Calculated properties

[PBEsol] Pd1 Se1 (space group #225): unit cell volume (Z = 4) = 140.4 Å³, volume per atom = 17.54 Å³
[Tersoff (force field)] Ge1 Si1 (space group #8): unit cell volume = 425.6 Å³, number of atoms in the cell = 20
[PBEsol] cubic double perovskite Sr2NiWO6: unit cell volume (40 atoms) = 482.9 Å³
[HSE06] Ni2 Pb1 Sc2 (space group #71): unit cell volume (Z = 2) = 175.6 Å³
[PBEsol] PbSnS2 (space group Amm2): unit cell volume (8 atoms) = 192.3 Å³
[r2SCAN] Al1 Zn2 Zr2 (space group #127): unit cell volume = 181.0 Å³, number of formula units Z = 2
[PBE] Ba2 Cl3 Hf2 N3 (space group #115): unit cell volume (Z = 1) = 213.8 Å³
[PBEsol] TaRhAuMn (space group I-4m2): unit cell volume (8 atoms) = 118.4 Å³
[r²SCAN+rVV10] Cr1 Mn2 S6 Sb1 (space group #2): unit cell volume = 402.6 Å³, number of formula units Z = 2
[PBEsol] Mg2Pb5S5Se2 (space group Cm): unit cell volume (Z = 2) = 674.7 Å³
[r2SCAN] NaBaInTeO6 (space group P-6c2): unit cell volume = 292.4 Å³, number of atoms in the cell = 20
[PBEsol] LaYSeP (space group R3m): unit cell volume (hexagonal axes) = 296.5 Å³, number of atoms in the cell = 12, volume per atom = 24.71 Å³
[PBE] Si2 Sn1 (space group #119): unit cell volume (12 atoms) = 302.0 Å³
[r2SCAN] LaTiPt2Zn (space group I-4m2): unit cell volume = 198.4 Å³, number of atoms in the cell = 10
[r2SCAN] C2 F3 Na7 O6 (space group #174): unit cell volume (Z = 1) = 221.0 Å³
[r2SCAN] Ga1 O6 Ru1 Y2 (space group #14): unit cell volume = 225.0 Å³, number of atoms in the cell = 20